First-principles data

Os2FeSn (Fm-3m); GGA-PBEsol; unit cell volume (16 atoms) 236.5 Å³